DFT results

| Formula | Symmetry | System | Functional | Remark | Result |
|---|---|---|---|---|---|
| ordered Sn0.5Ge2.5Pb | Pmm2, #25 | -0.75% [001] uniaxial strain | DFT-PBEsol | - | electronic density of states near the Fermi level (within about 0.2 eV) 0.141 states/eV per atom; strain energy 0.299 meV per atom; uniaxial normal stress (compression negative) -0.333 GPa |
| C16H19I3N2 | C2/m, #12 | - | r2SCAN+rVV10 | - | calculated direct gap Eg,dir with spin-orbit coupling included 1.26 eV |
| Ge2SiSe6 | C2/c, #15 | - | r2SCAN+rVV10 | - | Si–Se nearest-neighbor distance 2.27 Å; Ge–Se nearest-neighbor distance 2.35 Å |
| Cd4Te3Se | R3m | interstitial H, in the growth that favours it most | r2SCAN+rVV10 with HSE06 band edges | - | defect formation energy at mid-gap 1.59 eV |
| Ni2RhSb | I-4m2, #119 | 121Sb Mössbauer spectrum | DFT-r2SCAN | - | Sb Mössbauer isomer shift with respect to InSb 3.50 mm/s; signed quadrupole coupling constant (QCC) of Sb 1.88 mm/s; electric field gradient Vzz at Sb -4.28 ×10²¹ V/m²; EFG asymmetry parameter η at the Sb site 0.00 |
| amorphous Al70B25Zr5 oxide | - | - | r2SCAN+rVV10 | a learned potential made the glass | 300 K min. thermal conductivity (Cahill-Pohl) 1.4 W/m·K; high-T Cahill-Watson-Pohl minimum thermal conductivity 1.8 W/m·K; vL 7.70 km/s; transverse sound speed cT 4.19 km/s |
| Pb8Ti15TcO39N | Pm | - | r2SCANh | - | calculated SOC-corrected band gap 2.07 eV; density 6.12 g/cm³; E_hull (compound itself excluded from the hull) 44 meV per atom |
| wurtzite SiC | - | +1.2% shear deformation between [11-20] and [1-100] | GFN1-xTB (tight binding) | - | lowest optical-branch frequency at the BZ center (negative for an imaginary mode) 232.6 1/cm |